Simulation summary

* Rh₂ZnGe (P4/mmm), (110)-oriented surface, 4.2 Å thick film: DFT-LDA mean density of states in a window of roughly ±0.2 eV centred on E_F 0.690 states/eV per atom
* Rb₂MnBr₄ (I4/mmm): r2SCAN+U+rVV10 unsigned quadrupole coupling constant (QCC) of Mn 10.2 MHz, highest Mn NQR frequency 3.07 MHz
* H-C-Si-O glass (29 at.% C, 17 at.% Si and 10 at.% O, balance H, density 2.284 g/cm³): r2SCAN meta-GGA (remark: a learned potential made the glass) dielectric constant κ (static) 5.67
* K₂CuSbCl₆ (P1): r2SCAN+rVV10 mean Bader charge on potassium atoms 0.87 e, mean Bader charge on copper atoms 0.67 e, mean Bader charge on antimony atoms 1.65 e, mean Bader charge on chlorine atoms -0.68 e
* Tl₃BSe₃ (P2₁/m): r2SCAN + spin-orbit coupling (remark: The undoped crystal's own electrons and holes change the coefficient by 10 μV/K or more up to 10¹⁸ per cm³ at 900 K, and the second set's often at heavier doping and lower temperature too. Those values hang on the gap, and on giving electrons and holes the same relaxation time. r2SCAN usually makes a gap too narrow. HSE06 gives these bands a gap of 1.10 eV) undoped Seebeck coefficient along the best-conducting direction at 600 K -267 uV/K, undoped Seebeck coefficient along the best-conducting direction at 900 K -245 uV/K, intrinsic Seebeck coefficient along the second most conductive axis at 600 K 259 uV/K, intrinsic Seebeck coefficient along the second most conductive axis at 900 K 154 uV/K, 600 K undoped thermopower along the axis of third-highest σ -415 uV/K, 900 K undoped thermopower along the axis of third-highest σ -282 uV/K
* Cd(NH3)2F2 (C2/m): r2SCAN+D4 shear modulus G 11 GPa, modulus of elasticity 31 GPa
* Gd7YO12 (I212121): r2SCAN meta-GGA mean Bader charge on gadolinium atoms 2.12 e, mean Bader charge on yttrium atoms 2.21 e, mean Bader charge on oxygen atoms -1.42 e
* BaZrN₂, (100) surface slab, ca. 10 Å thick, outermost barium exchanged for calcium: GGA-PBEsol electron affinity 1.79 eV